Calculated properties

Formula, Symmetry, Case, Functional, net magnetic moment μ [μB/atom]
Zr4RhGa, I422, -, r²SCAN, 0.00
Ag6BaF12, "R-3m, no. 166", -, r²SCAN, 0.00
NiCoMo, "Imm2, no. 44", -, r²SCAN, 0.00
TiNb2B6, R-3m, -, r²SCAN, 0.00
Ru2Fe3V4, "P-3m1, no. 164", -, r²SCAN, 0.62
CuAsTe, "Pnma, no. 62", -, r²SCAN, 0.00
C10H20MnO12, P-1, -, r2SCAN+U+rVV10, 0.12
HfNiF6, "R-3, no. 148", -, r2SCAN+U, 0.00
RbBiS2, R-3m, -, r²SCAN, 0.00
CrBiSr2O6, "C2/m, no. 12", -, r2SCAN+U, 0.30
FeCd2Ag, P4/mmm, +3% biaxial strain in the (001) plane, r²SCAN, 0.71
Sc3HfSi8, Pmm2, -, r²SCAN, 0.00